DFT results

NbAg2 (P6/mmm, no. 191) / DFT-PBEsol / cell volume per atom: 16.7 Å³ per atom
K3CrW2O9 (P-3m1, no. 164) / r²SCAN+U / cell volume per atom: 11.9 Å³ per atom